{"compound": "orthorhombic CsTcF5", "space_group": "Pmc21, orthorhombic", "method": "r²SCAN", "electron density of states mass [m_e]": 19, "effective density of conduction states at 300 K [per cm³]": 2e+21, "distance to the next conduction band of its spin [eV]": 0.06, "hole density of states mass [m_e]": 41, "effective density of valence states at 300 K [per cm³]": 6.6e+21, "distance to the next valence band of its spin [eV]": 0.00}
{"compound": "NaCuSe", "space_group": "P4/nmm", "method": "r²SCAN", "electron density of states mass [m_e]": 0.13, "effective density of conduction states at 300 K [per cm³]": 1.1e+18, "distance to the next conduction band [eV]": 2.20, "hole mass [m_e]": 0.75, "hole density of states mass [m_e]": 2.2, "effective density of valence states at 300 K [per cm³]": 8.4e+19}
{"compound": "Sm2Te3", "space_group": "Pnma", "method": "r2SCAN+rVV10", "electron density of states mass [m_e]": 0.38, "effective density of conduction states at 300 K [per cm³]": 5.8e+18, "distance to the next conduction band [eV]": 0.65, "hole mass [m_e]": 0.59, "hole density of states mass [m_e]": 0.71, "effective density of valence states at 300 K [per cm³]": 1.5e+19}
{"compound": "monoclinic Li2NdPmSe4", "space_group": "P2/m, monoclinic", "method": "r²SCAN", "electron density of states mass [m_e]": 0.95, "effective density of conduction states at 300 K [per cm³]": 2.3e+19, "distance to the next conduction band [eV]": 0.01, "hole mass [m_e]": 0.74, "hole density of states mass [m_e]": 1.5, "effective density of valence states at 300 K [per cm³]": 4.4e+19}
{"compound": "triclinic C16H13BrO2S", "space_group": "P-1, triclinic", "method": "r2SCAN+rVV10", "electron density of states mass [m_e]": 4.8, "effective density of conduction states at 300 K [per cm³]": 2.6e+20, "distance to the next conduction band [eV]": 0.02, "hole mass [m_e]": 3.3, "hole density of states mass [m_e]": 4.3, "effective density of valence states at 300 K [per cm³]": 2.3e+20}
{"compound": "Sr5As3H", "space_group": "P63/mcm", "method": "r2SCAN+rVV10", "electron density of states mass [m_e]": 2.0, "effective density of conduction states at 300 K [per cm³]": 7.1e+19, "distance to the next conduction band [eV]": 0.00, "hole mass [m_e]": 0.28, "hole density of states mass [m_e]": 0.29, "effective density of valence states at 300 K [per cm³]": 3.8e+18}
{"compound": "trigonal MgMnSnF6", "space_group": "P312, trigonal", "method": "r2SCAN+U", "electron density of states mass [m_e]": 0.43, "effective density of conduction states at 300 K [per cm³]": 7e+18, "distance to the next conduction band of its spin [eV]": 1.65, "distance to the conduction bottom of the other spin [eV]": 0.23, "hole mass [m_e]": 2.0, "hole density of states mass [m_e]": 2.0}
{"compound": "monoclinic Sm(IO3)3", "space_group": "P21/c, monoclinic", "method": "r²SCAN", "electron density of states mass [m_e]": 7.2, "effective density of conduction states at 300 K [per cm³]": 4.9e+20, "distance to the next conduction band [eV]": 0.00, "hole mass [m_e]": 4.1, "hole density of states mass [m_e]": 4.0, "effective density of valence states at 300 K [per cm³]": 2e+20}
{"compound": "NaGaS2", "space_group": "I-42d", "method": "r²SCAN", "electron density of states mass [m_e]": 0.31, "effective density of conduction states at 300 K [per cm³]": 4.4e+18, "distance to the next conduction band [eV]": 1.03, "hole mass [m_e]": 0.86, "hole density of states mass [m_e]": 0.86, "effective density of valence states at 300 K [per cm³]": 2e+19}
{"compound": "rhombohedral CaPdF6", "space_group": "R-3m, rhombohedral", "method": "r²SCAN", "electron density of states mass [m_e]": 8.8, "effective density of conduction states at 300 K [per cm³]": 6.5e+20, "distance to the next conduction band [eV]": 0.00, "hole mass [m_e]": 5.0, "hole density of states mass [m_e]": 12, "effective density of valence states at 300 K [per cm³]": 1.1e+21}
{"compound": "monoclinic K2ThS3", "space_group": "C2/m, monoclinic", "method": "r2SCAN+rVV10", "electron density of states mass [m_e]": 1.2, "effective density of conduction states at 300 K [per cm³]": 3.4e+19, "distance to the next conduction band [eV]": 0.23, "hole mass [m_e]": 4.5, "hole density of states mass [m_e]": 9.1, "effective density of valence states at 300 K [per cm³]": 6.9e+20}
{"compound": "cubic K6MgH8", "space_group": "Fm-3m, cubic", "method": "r²SCAN", "electron density of states mass [m_e]": 0.69, "effective density of conduction states at 300 K [per cm³]": 1.4e+19, "distance to the next conduction band [eV]": 1.37, "hole mass [m_e]": 5.3, "hole density of states mass [m_e]": 10, "effective density of valence states at 300 K [per cm³]": 8e+20}